Calculations on Zr at the Ga position (Zr_Ga) in zinc-blende GaAs with r2SCAN with HSE06 band edges yield a zero-phonon line for hole capture in charge state 0 of 1.05 eV, a Franck-Condon shift d_FC for capture of a hole by a center of charge 0 of 0.10 eV, an emission peak energy for radiative hole capture in charge state 0 of 0.95 eV and a spectral width of the emission at room temperature (h⁺ capture, initial q = 0) of 0.17 eV.
Calculations on La3CuGeS7 (P63) with r2SCAN meta-GGA yield an upper limit of the phonon spectrum of 429 cm^-1, an ω_LO,max at Γ of 429 cm^-1, a mean vibrational frequency of 195 cm^-1, a θ_D (from mean phonon frequency) of 374 K, a largest gap in the phonon spectrum of 55 cm^-1 and a zero-point energy correction of 36.2 meV/atom.